Simulation summary

- cubic Cs₂RbAs in F4̄3m: r²SCAN net magnetic moment μ 0.00 μ_B/atom
- cubic Ce₃PbB in Pm3̄m: r²SCAN formation energy -0.38 eV per atom
- cubic ZrPtGe in F4̄3m, (111) in-plane biaxial strain of -1%: MACE-MPA-0 (machine-learned potential) strain energy Es 3.452 meV/atom, direction-averaged in-plane stress σip (positive for tension) -2.814 GPa
- InAlO3 in R32: MACE-MPA-0 (machine-learned potential) bulk modulus 186 GPa